DFT results

SrIn2P2 (strontium indium phosphide) (P63/mmc), conduction electrons by r2SCAN with spin–orbit coupling (remark: The undoped crystal's own electrons and holes change the coefficient by 10 μV/K or more up to 10¹⁸ per cm³ at 900 K, and the second set's often at heavier doping and lower temperature too. Those values hang on the gap, and on giving electrons and holes the same relaxation time. r2SCAN usually makes a gap too narrow. HSE06 gives these bands a gap of 1.03 eV) → max. power factor/τ (T = 300 K) 27 ×10¹⁰ W/(m K² s), max. power factor/τ (T = 600 K) 66 ×10¹⁰ W/(m K² s), max. power factor/τ (T = 900 K) 100 ×10¹⁰ W/(m K² s)